DFT results

CaZrV$_{2}$O$_{8}$ [I$\bar{4}$m2], Ca-on-Zr antisite | r2SCAN with HSE06 band edges (remark: further charges may be stable) | ZPL (e⁻ capture at q = -1): 2.86 eV | E$_{rel}$ (e⁻ capture at q = -1): 0.72 eV | mean phonon energy ħω for electron capture at q = -1: 70 meV | Huang–Rhys factor (lower bound) for electron capture in the -1 charge state: 10.4 | classical activation energy for non-radiative electron capture by a centre of charge -1: 1.59 eV | peak photon energy emitted if electron capture by the -1 charge state is radiative: 2.14 eV
Ba3Ag4Al4 [Cmcm] | DFT-r2SCAN | worst-axis resistivity scaling figure of merit ρ$_{0}$ × λ: 58.4 ×10⁻¹⁶ Ω m²
In$_{2}$ZrCl$_{6}$ [P$\bar{3}$1m], under an applied pressure of 3 GPa | HSEsol | theoretical smallest direct gap: 2.287 eV
sodalite-type Li$_{4}$Al$_{3}$Ge$_{3}$O$_{12}$Br | DFT-r2SCAN | Li RMS displacement per axis at 298 K: 0.123 Å | Al RMS displacement per axis at 298 K: 0.080 Å | Ge RMS displacement per axis at 298 K: 0.078 Å | O RMS displacement per axis at 298 K: 0.095 Å | Br RMS displacement per axis at 298 K: 0.141 Å
orthorhombic OsB2 [Pmmn] | SCAN | formation energy per atom: -0.18 eV/atom
Mg4NiSb [Immm] | DFT-r2SCAN | formation energy per atom: -0.19 eV/atom
Ni5RuZn4 [P4/mmm] | DFT-r2SCAN | density of states at the Fermi energy: 0.57 per eV per atom
Zr$_{4}$FeZn$_{3}$ [Im$\bar{3}$m] | DFT-r2SCAN | average volume per atom: 18.0 Å^3/atom
RbK3Zn4Br12 [R32] | r2SCAN+rVV10 | Br 4p electron count per atom (filled states): 5.7 | Br 4p-band center vs. VBM (occupied states): -0.91 eV
Ge$_{2}$H$_{12}$B$_{2}$N$_{2}$ [P2$_{1}$/c], under an applied pressure of 4 GPa | MS-PBEl | m$_{e}$*: 0.57 mₑ
Zn$_{3}$(PO$_{4}$)$_{2}$ [Fdd2] | DFT-HSE06 | theoretical E$_{g}$: 5.60 eV
NiRh$_{2}$Zn$_{3}$ [P$\bar{3}$m1] | DFT-r2SCAN | Fermi-level DOS projected onto Ni 3d orbitals (per eV per Ni atom): 0.53 | Fermi-level DOS projected onto Rh 4d orbitals (per eV per Rh atom): 0.64 | Fermi-level DOS projected onto Zn 3d orbitals (per eV per Zn atom): 0.016
HoPO$_{4}$ [I4$_{1}$/amd], (100) facet, O-terminated, with HoPO$_{2}$ beneath, from the bulk band edges | DFT-HSE06 (remark: 4f levels left out) | conduction band minimum below the vacuum level: 0.82 eV
a-Hf$_{0.3333}$O$_{0.6667}$, vanadium replacing Hf, ⟨…⟩ over sites | DFT-HSE06 (remark: this method failed its lab check; a learned potential made the glass) | donor level (0/+) above E$_{v}$: 1.80 eV | donor level (0/+) below E$_{c}$: 3.82 eV | acceptor level (-/0) above E$_{v}$: 2.74 eV | acceptor level (-/0) below E$_{c}$: 2.88 eV | double acceptor level (2-/-) above E$_{v}$: 4.39 eV | double acceptor level (2-/-) below E$_{c}$: 1.23 eV
RbCd(SCN)3 [P21/c] | DFT-r2SCAN | theoretical direct gap E$_{g}$^dir: 3.77 eV
Bi$_{2}$MgO$_{5}$ [Cmcm] | DFT-r2SCAN (remark: metallic, and in good metals electrons carry most of the heat) | Pugh's ratio B/G: 2.63 | longitudinal speed of sound: 4.77 km/s | v$_{t}$: 2.40 km/s | mean sound velocity v$_{m}$: 2.69 km/s | T$_{Debye}$: 321 K | minimum lattice contribution to the thermal conductivity: 0.86 W/(m·K)